First-principles data

tetragonal Ga8Ni4Mg (I4/mmm, tetragonal) by r2SCAN -> bare intraband plasma frequency ħω_p 4.71 eV, minimum unscreened plasma energy over polarizations 4.02 eV, first (lowest) plasmon energy 15.33 eV, negative of the ratio of the real to the imaginary part of the permittivity at 633 nm 0.25, α_s (opaque sample) 37 %, fraction of daylight transmitted by a 10-nm-thick film 24 %
tetragonal Pt4Ni3Fe (I4/mmm, tetragonal) by r2SCAN -> bare intraband plasma frequency ħω_p 6.11 eV, minimum unscreened plasma energy over polarizations 5.53 eV, negative of the ratio of the real to the imaginary part of the permittivity at 633 nm 0.35, α_s (opaque sample) 30 %, fraction of daylight transmitted by a 10-nm-thick film 15 %, width of the energy range where the principal components of Re ε differ in sign 0.00 eV